Calculated properties

CaY5S6 (calcium yttrium sulfide) in C2/m by r2SCAN → small-sphere absorption in water over the 400–700 nm range 61 μm²/μm³, small-sphere absorption in water over the 700–1350 nm range 3.0 μm²/μm³
intermetallic Ca2Pd3Sn2 in R3m by r2SCAN → Bader partial charge averaged over Ca sites 1.37 e, Bader partial charge averaged over Pd sites -0.86 e, Bader partial charge averaged over Sn sites -0.07 e
wurtzite AlN, O–N complex (O_N–N_i) by HSE06 → metastable trap level Et − Ev (1-/0) 3.96 eV, metastable trap depth Ec − Et (1-/0) 1.64 eV
intermetallic TaCoZn in Cmcm by r2SCAN → CIELAB lightness 79, a* value 1, CIELAB b* 3, chroma in the CIE L*a*b* colour space 3